Simulation summary

r2SCAN+rVV10 predicts that PdVSe4 (space group Cm) has a bulk modulus K of 38 GPa. DFT (PBEsol) predicts that the sodium rhodium selenide NaRhSe2 (space group R-3m) has a bulk modulus K of 58 GPa. r2SCAN meta-GGA gives the strontium copper zinc phosphide Sr2CuZn2P3 (space group P63/mmc) a bulk modulus K of 71 GPa. r2SCAN+rVV10 gives Br4OW (space group I4) a bulk modulus K of 18 GPa. When AlP (F-43m) is measured, the bulk modulus is 95 GPa. r2SCAN meta-GGA predicts that the aluminum phosphide AlP (space group P42/mnm) has a bulk modulus K of 82 GPa. r2SCAN meta-GGA predicts that C4SiV6 (space group Cmcm) has a bulk modulus K of 253 GPa. r2SCAN meta-GGA gives La8N14OSi5 (space group P-1) a bulk modulus K of 134 GPa. r2SCAN meta-GGA gives Co2AlGe (space group Fm-3m) a bulk modulus K of 197 GPa. r2SCAN+rVV10 predicts that C20H24N2O10 (space group P-1) has a bulk modulus K of 25 GPa. DFT (PBEsol) predicts that Sc5Co4In (space group P4/mmm) has a bulk modulus K of 109 GPa. PET-OMat-S (machine-learned potential) gives the Mo-Al compound Mo2Al (space group Cmcm) a bulk modulus K of 185 GPa. r2SCAN meta-GGA gives O5TeZn2 (space group C2/c) a bulk modulus K of 152 GPa. r2SCAN meta-GGA predicts that the Ta-Cu compound TaCu (space group P4/nmm) has a bulk modulus K of 187 GPa. r2SCAN+rVV10 gives the barium bismuth iodide Ba4BiI5 (space group Immm) a bulk modulus K of 19 GPa. optB88-vdW gives the Au-Pb compound AuPb (space group P63/mmc) (cell parameters taken from AuSn) a bulk modulus K of 91 GPa. SevenNet-0+D3(BJ) (machine-learned potential) predicts that BiCa4Cl2P (space group P2/m) has a bulk modulus K of 40 GPa. r2SCAN meta-GGA gives the Ni-Ir compound Ni3Ir7 (space group C2/m) a bulk modulus K of 312 GPa. r2SCAN meta-GGA predicts that the lanthanum rhodium iridium silicide La2RhIr3Si4 (space group P-4m2) has a bulk modulus K of 170 GPa. r2SCAN meta-GGA gives the erbium mercury sulfide Er4HgS2 (space group Cmcm) a bulk modulus K of 85 GPa. r2SCAN meta-GGA gives the titanium tantalum boride Ti2TaB6 (space group P6/mmm) a bulk modulus K of 281 GPa. r2SCAN meta-GGA gives SrCa2YS4 (space group P2/m) a bulk modulus K of 67 GPa. r2SCAN meta-GGA predicts that La5CrPb3 (space group P-62m) has a bulk modulus K of 48 GPa. r2SCAN meta-GGA gives the Ir-Au-Zn compound IrAu3Zn4 (space group P4/mmm) a bulk modulus K of 153 GPa. r2SCAN meta-GGA predicts that Mg4In5Ga (space group P-1) has a bulk modulus K of 48 GPa.